DFT results

With PBEsol, we obtain for RbInClBr (space group P4mm) a cell volume V (Z = 1) of 118.6 Å³. With r2SCAN, we obtain for BaPt4B4 (space group I4/m) a cell volume V of 255.2 Å³ and a number of atoms in the cell of 18. Calculations on CuF3 (space group C2/m) with HSE06+D3 yield a cell volume V (16 atoms) of 199.4 Å³. Calculations on Ti4Mn4Co4Sn3Ge (space group P-43m) with r2SCAN yield a cell volume V (16 atoms) of 212.0 Å³. Calculations on Hf4C2SiSn (space group P-6m2) with PET-OMAD-S (machine-learned potential) yield a cell volume V of 128.8 Å³ and a number of atoms in the cell of 8. With WC, we obtain for PbOsPAs (space group P3m1) a cell volume V (4 atoms) of 94.65 Å³. With r2SCAN, we obtain for Pt2Ni3GeSi3 (space group Amm2) a cell volume V of 234.7 Å³ and a number of formula units Z of 2. With r2SCAN, we obtain for Zr3TiFe8 (space group R3m) a cell volume V (hexagonal axes) of 522.7 Å³, a number of formula units Z of 3 and a volume per atom of 14.52 Å³. Calculations on Pd7Au3 (space group C2/m) with MACE-MPA-0 (machine-learned potential) yield a cell volume V (Z = 2) of 324.7 Å³ and a volume per atom of 16.24 Å³. Calculations on ScMo2N4 (space group P63/mmc) with r2SCAN yield a cell volume V (Z = 2) of 140.6 Å³. With r2SCAN, we obtain for Cu2TaO4 (space group I41/amd) a cell volume V of 353.9 Å³ and a number of formula units Z of 4. With PET-MAD-S 1.6 (machine-learned potential), we obtain for Nb2MoRu9 (space group P-3m1) a cell volume V (12 atoms) of 172.5 Å³ and a volume per atom of 14.38 Å³. With MACE-MPA-0 (machine-learned potential), we obtain for CoAgSn8 (space group C222) a cell volume V of 487.2 Å³, a number of formula units Z of 2 and a volume per atom of 24.36 Å³. With SCAN, we obtain for c-BAs a cell volume V of 109.1 Å³ and a number of formula units Z of 4. With revPBE+D3, we obtain for BaEu2ZnO5 (space group Pnma) a cell volume V (36 atoms) of 523.4 Å³. With r2SCAN+rVV10, we obtain for BaPbSnBi (space group Pmmm) a cell volume V of 128.5 Å³, a number of formula units Z of 1 and a volume per atom of 32.13 Å³. With r2SCAN+rVV10, we obtain for Co2Ni4In2BC (space group I4/mmm) a cell volume V (Z = 2) of 227.1 Å³. With r2SCAN, we obtain for LiMn(PO4)(OH) (space group P-1) a cell volume V of 172.6 Å³ and a number of atoms in the cell of 18. With r2SCAN, we obtain for Ti8Nb3SbO26 (space group P1) a cell volume V of 416.5 Å³ and a number of atoms in the cell of 38. Calculations on ScGa2AlO6 (space group R3) with MACE-MPA-0 (machine-learned potential) yield a cell volume V (hexagonal axes) of 302.7 Å³, a number of formula units Z of 3 and a volume per atom of 10.09 Å³. Calculations on Ge2SnN4 (space group R3m) with PBEsol yield a cell volume V (hexagonal axes) of 464.8 Å³ and a number of formula units Z of 6. Calculations on IrNi3Si4 (space group Pm) with PBE yield a cell volume V (Z = 1) of 103.4 Å³. Calculations on BaZnGeSe4 (space group Ama2) with r2SCAN yield a cell volume V (Z = 4) of 821.2 Å³. With MACE-MPA-0 (machine-learned potential), we obtain for La2FeAlO6 (space group P4/mmm) a cell volume V of 116.7 Å³, a number of atoms in the cell of 10 and a volume per atom of 11.67 Å³.